Computed values

[DFT-r2SCAN] LiCa2InO4 in P2/m, No. 10: avg. Bader charge (Li) = 0.91 e, avg. Bader charge (Ca) = 1.52 e, avg. Bader charge (In) = 1.83 e, avg. Bader charge (O) = -1.45 e
[DFT-r2SCAN] Ag6InBi in P-6m2, No. 187: avg. Bader charge (Ag) = -0.08 e, avg. Bader charge (In) = 0.35 e, avg. Bader charge (Bi) = 0.14 e
[r²SCAN+rVV10] RbGdSiS4 in Pnma, No. 62: avg. Bader charge (Rb) = 0.85 e, avg. Bader charge (Gd) = 1.96 e, avg. Bader charge (Si) = 2.72 e, avg. Bader charge (S) = -1.38 e
[DFT-r2SCAN] Mg3Pt5 in Pbam, No. 55: avg. Bader charge (Mg) = 1.63 e, avg. Bader charge (Pt) = -0.98 e